Compound & Space group & Case & Functional & Remark & Lowest optical phonon at the zone centre (negative if imaginary) [cm⁻¹] \\
\hline
Ga2Al3As3Sb2 & Imm2 & +1.5% biaxial strain in the (001) plane & PBEsol & - & 50.08 \\
TaTiMoS6 & P3m1 & - & r2SCAN+D3(BJ) & - & 22.39 \\
TiMoPtAl & Pmmm, orthorhombic & - & EAM (force field) & doubtful: it relaxed to a cell whose proportions differ from the given one's by over 8% & 73.24 \\
MgGeAs2 & Pna21, orthorhombic & - & PET-MAD-S 1.6 (machine-learned potential) & - & 56.45 \\